Computed values

We ran DFT-r2SCAN on LiSr₃MoO₆ (space group No. 15) and found that its unit cell volume is 607.2 Å³, its number of atoms in the cell is 44 and its volume per atom is 13.80 Å³.
When m-zirconium(IV) oxide is calculated with DFT-r2SCAN, the unit cell volume is 141.9 Å³ and the number of formula units Z is 4.